Simulation summary

AcAuO₂ in R3̄m
functional: r2SCANh
electronic part of the relative permittivity (εel): 4.15
lowest optical phonon frequency ω_opt(Γ): 76 cm-1
highest phonon frequency at Γ with the non-analytical term correction: 648 cm-1